BaAg2RuF8 (space group P2/m) was studied in r2SCAN and HSE06, where its high-frequency dielectric constant ε∞ equals 2.72, its phonon contribution to the static permittivity equals 5.46, its optical refractive index equals 1.65, its birefringence equals 0.064, its optical reflectivity at photon energies below Eg equals 0.060 and its electronic contribution to the polarizability equals 16.4 Å³ per formula unit. Ba4Bi2O9 (space group No. 2) was studied in r²SCAN (remark: without LO-TO splitting), where its highest-frequency Γ mode without LO–TO splitting equals 636 cm-1. Within r²SCAN, Cu2ZnSbS4 (space group No. 121) is found to have an ε2 at 0.5 eV excluding the intraband (Drude) term of 2.8, an ε2 at 0.75 eV excluding the intraband (Drude) term of 4.7, an ε2 at 1 eV excluding the intraband (Drude) term of 4.9, an ε2 at 1.25 eV excluding the intraband (Drude) term of 3.2, an ε2 at 1.5 eV excluding the intraband (Drude) term of 4.6 and an ε2 at 2 eV excluding the intraband (Drude) term of 3.7. Within r²SCAN, Ba2Au3In4Ge (space group P-4m2) is found to have an orbital-resolved DOS at EF for Ba 5d (eV⁻¹ per Ba atom) of 0.68, an orbital-resolved DOS at EF for Au 5d (eV⁻¹ per Au atom) of 0.099, an orbital-resolved DOS at EF for In 5s (eV⁻¹ per In atom) of 0.085, an orbital-resolved DOS at EF for In 5p (eV⁻¹ per In atom) of 0.59, an orbital-resolved DOS at EF for Ge 4s (eV⁻¹ per Ge atom) of 0.075 and an orbital-resolved DOS at EF for Ge 4p (eV⁻¹ per Ge atom) of 0.47. Within r²SCAN, FeNiGaAl (space group No. 47) is found to have a ⟨μ_spin(Fe)⟩ including induced moments of 1.7 Bohr magnetons. Al8N2P4SbAs (space group No. 42) was studied in mBEEF, where its theoretical band-gap energy equals 0.59 eV. Cs2PdCl4 (space group No. 123) (T = 300 K) was studied in r2SCAN+rVV10, where its phonon frequency below which 50% of the heat is carried equals 24 cm-1 and its phonon frequency below which 90% of the heat is carried equals 54 cm-1. PtSe2 (space group No. 61) was studied in r2SCAN+rVV10, where its stiffness coefficient c44 equals 0.5 GPa, its stiffness coefficient c55 equals 5.1 GPa and its stiffness coefficient c66 equals 65.7 GPa. Within r2SCAN+rVV10, a film of trigonal Ta2C(01-11) on hexagonal InN(11-20) is found to have a shortest film–substrate distance of 1.97 angstrom and an interface dipole Δ of 0.0247 eV. Within r²SCAN, RuZn8 (space group I4/mmm) is found to have a volume per atom of 13.8 Å3/atom. Within r²SCAN, Sc2Ni2Cu (space group Immm) is found to have a CIE L* of 79, a CIE a* of -2, a b* value of 0.00 and a chroma C* of 2. Within r²SCAN, YMn2B2 (space group No. 15) is found to have an Y magnetic moment of -0.04 Bohr magnetons, a Mn magnetic moment of 2.49 Bohr magnetons and a B magnetic moment of -0.10 Bohr magnetons.